Computed values

With r²SCAN+rVV10, we obtain for monoclinic BiPaTe₄ [P2/m] an electric field gradient Vzz at Bi of 16.9 ×10²¹ V/m², a Bi quadrupolar asymmetry parameter ηQ of 0.43, an absolute value of eQV_zz/h at the bismuth nucleus of 172 MHz, a max. NQR freq. (Bi) of 28.3 MHz, an electric field gradient Vzz at Pa of 11.4 ×10²¹ V/m² and a Pa quadrupolar asymmetry parameter ηQ of 0.67.
Calculations on monoclinic CaRuF₅ [C2/c] with DFT (r2SCAN) yield an electric field gradient Vzz at Ca of -1.98 ×10²¹ V/m², a Ca quadrupolar asymmetry parameter ηQ of 0.13, an absolute value of eQV_zz/h at the calcium nucleus of 1.95 MHz, a max. NQR freq. (Ca) of 0.417 MHz, an electric field gradient Vzz at Ru of -18.1 ×10²¹ V/m² and a Ru quadrupolar asymmetry parameter ηQ of 0.61.
Calculations on Y5Ge2B8 [P4/mbm] with DFT (r2SCAN) yield an electric field gradient Vzz at Ge of -9.92 ×10²¹ V/m², a Ge quadrupolar asymmetry parameter ηQ of 0.67, an absolute value of eQV_zz/h at the germanium nucleus of 47.0 MHz and a max. NQR freq. (Ge) of 7.54 MHz.
With DFT (r2SCAN), we obtain for orthorhombic Pd₃Pt₂Sb [Cmmm] an electric field gradient Vzz at Sb of 4.57 ×10²¹ V/m², a Sb quadrupolar asymmetry parameter ηQ of 0.50, an absolute value of eQV_zz/h at the antimony nucleus of 60.0 MHz and a max. NQR freq. (Sb) of 17.2 MHz.